First-principles data

TiV2O4 (C2/m) | HSE06 | unit cell volume (14 atoms) 146.0 Å³
Ag1 O4 Tc1 (Pmn2<sub>1</sub>, no. 31) | PBEsol | conventional cell volume (Z = 2) 181.2 Å³ | volume per atom 15.10 Å³
B2 Co5 Fe1 Hf2 (P4/mbm, no. 127) | r²SCAN | cell volume V (Z = 2) 226.0 Å³ | volume per atom 11.30 Å³
YGaAlN3 (Cm) | PET-OMAD-S (machine-learned potential) | unit cell volume 610.8 Å³ | number of atoms in the cell 48
Al4 C5 Zr2 (R-3m, no. 166) | r²SCAN | unit cell volume (hexagonal axes) 396.7 Å³ | number of formula units Z 3
WTa2Si2C5 (R3m) | PET-OMAD-S (machine-learned potential) | unit cell volume (hexagonal axes, 30 atoms) 368.5 Å³
Mn1 Ti3 (Immm, no. 71) | PET-OMAD-S (machine-learned potential) | cell volume (Z = 2) 116.8 Å³ | volume per atom 14.60 Å³
behierite (BTaO<sub>4</sub>) | PBEsol | unit cell volume (24 atoms) 212.5 Å³